Simulation summary

Task: estimate the HSE06 hybrid DFT result for Be2(BO3)F (space group R-3c).
Answer: electronic permittivity 2.18, refractive index 1.48, birefringence 0.114, reflectance below the gap 0.037 and electronic polarisability 4.79 Å³ per formula unit

Task: estimate the r2SCAN+rVV10 and PBEsol+U result for tetragonal Zn4MnTe5 (space group No. 82).
Answer: electronic permittivity 8.56, ionic permittivity 2.41, refractive index 2.93, birefringence 0.001, reflectance below the gap 0.241 and electronic polarisability 49.1 Å³ per formula unit

Task: estimate the r2SCAN and r2SCAN+rVV10 result for TiOF2 (space group C2221).
Answer: electronic permittivity 3.69, ionic permittivity 19.1, refractive index 1.92, birefringence 0.286, reflectance below the gap 0.099 and electronic polarisability 5.46 Å³ per formula unit

Q: What does r2SCAN+U and HSE06 give for hexagonal Zn2Co3O8 (space group No. 186)?
A: The electronic permittivity is 7.20, the ionic permittivity is 5.80, the refractive index is 2.68, the birefringence is 0.712, the reflectance below the gap is 0.209 and the electronic polarisability is 20.5 Å³ per formula unit.

Task: estimate the HSE06 hybrid DFT result for orthorhombic Ga2GeO4 (space group No. 40).
Answer: electronic permittivity 3.39, refractive index 1.84, birefringence 0.096, reflectance below the gap 0.088 and electronic polarisability 10.9 Å³ per formula unit

Task: estimate the HSE06 hybrid DFT result for Nd3CuGeS7 (space group P63).
Answer: electronic permittivity 6.57, refractive index 2.56, birefringence 0.050, reflectance below the gap 0.192 and electronic polarisability 40.9 Å³ per formula unit

Q: What does HSE06 hybrid DFT give for triclinic CaAg2F6 (space group No. 2)?
A: The electronic permittivity is 2.89, the refractive index is 1.70, the birefringence is 0.352, the reflectance below the gap is 0.067 and the electronic polarisability is 11.2 Å³ per formula unit.

Q: What does HSE06 hybrid DFT give for monoclinic K3LiIrO4 (space group No. 15)?
A: The electronic permittivity is 3.24, the refractive index is 1.80, the birefringence is 0.175, the reflectance below the gap is 0.082 and the electronic polarisability is 15.0 Å³ per formula unit.